Simulation summary

YScCr2O6 (R3, No. 146) / r2SCAN+U / 4d orbital population per Y atom (occupied states): 1.2 / Y 4d-band center vs. VBM (occupied states): -3.73 eV / 3d orbital population per Sc atom (occupied states): 1.2 / Sc 3d-band center vs. VBM (occupied states): -3.57 eV / 3d orbital population per Cr atom (occupied states): 4.1 / Cr 3d-band center vs. VBM (occupied states): -2.22 eV
FrBaSb (Pnma, No. 62) / r2SCAN+rVV10 / 5p orbital population per Ba atom (occupied states): 6.0 / Ba 5p-band center vs. VBM (occupied states): -13.41 eV / 5s orbital population per Sb atom (occupied states): 1.8 / Sb 5s-band center vs. VBM (occupied states): -7.29 eV / 5p orbital population per Sb atom (occupied states): 4.9 / Sb 5p-band center vs. VBM (occupied states): -0.54 eV
Sr2MgSn (Fm-3m) / r2SCAN / 5s orbital population per Sn atom (occupied states): 1.7 / occupied Sn 5s band center relative to the Fermi level: -7.30 eV / 5p orbital population per Sn atom (occupied states): 4.2 / occupied Sn 5p band center relative to the Fermi level: -1.86 eV
C20H20N6O8Zn (P-1, No. 2) / r2SCAN+rVV10 / 3d orbital population per Zn atom (occupied states): 10 / Zn 3d-band center vs. VBM (occupied states): -3.71 eV / 2p orbital population per C atom (occupied states): 2.6 / C 2p-band center vs. VBM (occupied states): -5.00 eV / 2p orbital population per O atom (occupied states): 4.9 / O 2p-band center vs. VBM (occupied states): -3.25 eV
MgMnO4 (C2221, No. 20) / r2SCAN+U / 3d orbital population per Mn atom (occupied states): 4.7 / occupied Mn 3d band center relative to the Fermi level: -5.22 eV / 2p orbital population per O atom (occupied states): 4.8 / occupied O 2p band center relative to the Fermi level: -3.54 eV
Sc2WNi9 (P4/mmm, No. 123) / r2SCAN / 3d orbital population per Sc atom (occupied states): 2.1 / occupied Sc 3d band center relative to the Fermi level: -2.94 eV / 5d orbital population per W atom (occupied states): 5.1 / occupied W 5d band center relative to the Fermi level: -4.21 eV / 3d orbital population per Ni atom (occupied states): 8.9 / occupied Ni 3d band center relative to the Fermi level: -2.39 eV
LiCo6P4 (P-6m2, No. 187) / r2SCAN / 3d orbital population per Co atom (occupied states): 8.0 / occupied Co 3d band center relative to the Fermi level: -2.28 eV / 3p orbital population per P atom (occupied states): 3.7 / occupied P 3p band center relative to the Fermi level: -5.32 eV
ZrPd4Sb (Cmmm, No. 65) / r2SCAN / 4d orbital population per Zr atom (occupied states): 2.9 / occupied Zr 4d band center relative to the Fermi level: -2.84 eV / 4d orbital population per Pd atom (occupied states): 9.3 / occupied Pd 4d band center relative to the Fermi level: -3.15 eV / 5s orbital population per Sb atom (occupied states): 1.5 / occupied Sb 5s band center relative to the Fermi level: -10.41 eV
La2Ru3B5 (C2, No. 5) / r2SCAN / 5d orbital population per La atom (occupied states): 2.0 / occupied La 5d band center relative to the Fermi level: -2.91 eV / 4f orbital population per La atom (occupied states): 0.2 / occupied La 4f band center relative to the Fermi level: -2.29 eV / 4d orbital population per Ru atom (occupied states): 7.1 / occupied Ru 4d band center relative to the Fermi level: -3.46 eV
Pt12AgSn3 (P4/mmm) / r2SCAN / 5p orbital population per Sn atom (occupied states): 2.5 / occupied Sn 5p band center relative to the Fermi level: -5.24 eV
LaRu2GeAs (I4mm, No. 107) / r2SCAN / 4s orbital population per Ge atom (occupied states): 1.3 / occupied Ge 4s band center relative to the Fermi level: -9.34 eV / 4p orbital population per Ge atom (occupied states): 2.6 / occupied Ge 4p band center relative to the Fermi level: -3.60 eV / 4s orbital population per As atom (occupied states): 1.5 / occupied As 4s band center relative to the Fermi level: -12.19 eV
CaNi4P2 (R-3m, No. 166) / r2SCAN / 3d orbital population per Ni atom (occupied states): 8.9 / occupied Ni 3d band center relative to the Fermi level: -2.25 eV / 3p orbital population per P atom (occupied states): 4.1 / occupied P 3p band center relative to the Fermi level: -4.91 eV